HfNa₂O₇Si₂ (#2), P_Si defect, site 2i at 0.19 0.56 0.66
functional: r2SCAN with HSE06 band edges
(+/-) thermodynamic transition level above the valence band edge: 4.91 eV
(+/-) thermodynamic transition level below the conduction band edge: 1.57 eV

Li4WO5 (P-1), Cl on O's site, site 2i at 0.28 0.01 0.25
functional: HSE06
remark: further charges may be stable
(+/-) thermodynamic transition level above the valence band edge: 4.17 eV
(+/-) thermodynamic transition level below the conduction band edge: 0.89 eV

Mo₂O₁₁P₂ (#62), Va_O defect, site 4c at 0.05 0.25 0.08
functional: r2SCAN with HSE06 band edges
remark: further charges may be stable
(2+/+) thermodynamic transition level above the valence band edge: 1.93 eV
(2+/+) thermodynamic transition level below the conduction band edge: 2.29 eV
(+/0) thermodynamic transition level above the valence band edge: 3.31 eV
(+/0) thermodynamic transition level below the conduction band edge: 0.91 eV

Ag₂GaInO₄ (#164), Hᵢ defect
functional: HSE06
(+/0) thermodynamic transition level above the valence band edge: 1.70 eV
(+/0) thermodynamic transition level below the conduction band edge: 0.05 eV

Ba₄Nb₂O₁₂Te (#160), Ti_Nb defect, site 3a at 0 0 0.29
functional: DD-RSH-CAM
remark: further charges may be stable
(+/-) thermodynamic transition level above the valence band edge: 1.68 eV
(+/-) thermodynamic transition level below the conduction band edge: 3.98 eV

AgAsIn₂S₂ (#119), C_As defect
functional: HSE06
(0/-) thermodynamic transition level above the valence band edge: 0.06 eV
(0/-) thermodynamic transition level below the conduction band edge: 0.74 eV

SnTe (Pnma), Nd on Sn's site
functional: HSE06
remark: 4f levels left out
(+/0) thermodynamic transition level above the valence band edge: 0.47 eV
(+/0) thermodynamic transition level below the conduction band edge: 0.00 eV

CsCuS₄ (#19), Hᵢ defect
functional: DD-RSH-CAM
(+/0) thermodynamic transition level above the valence band edge: 1.09 eV
(+/0) thermodynamic transition level below the conduction band edge: 2.57 eV
(0/-) thermodynamic transition level above the valence band edge: 1.72 eV
(0/-) thermodynamic transition level below the conduction band edge: 1.93 eV

sulvanite-type Cu₃S₄Ta (#215), Ti_Ta defect
functional: HSE06
(0/-) thermodynamic transition level above the valence band edge: 0.52 eV
(0/-) thermodynamic transition level below the conduction band edge: 2.40 eV

BGeLiO₄ (#82), Va_O defect
functional: HSE06
remark: further charges may be stable
(2+/+) thermodynamic transition level above the valence band edge: 2.74 eV
(2+/+) thermodynamic transition level below the conduction band edge: 4.05 eV
(+/0) thermodynamic transition level above the valence band edge: 2.86 eV
(+/0) thermodynamic transition level below the conduction band edge: 3.93 eV

amorphous Zr₃₃.₃₃O₆₆.₆₇, Gd_Zr defect, mean over sites
functional: r²SCAN
remark: the same calculation in HSE06 failed its lab check; a learned potential made the glass
(0/-) thermodynamic transition level above the valence band edge: 0.34 eV

HfO₄Zr (#7), Sc_Hf–Ga_Hf center, an ordered alloy
functional: PBE0
remark: Ga_Hf–Sc_Hf(-4) can rearrange into a lower defect; some electrons of Ga_Hf–Sc_Hf(-4) may be the host's own; the host may rearrange around Ga_Hf–Sc_Hf(-4)
(2-/4-) thermodynamic transition level above the valence band edge: 5.80 eV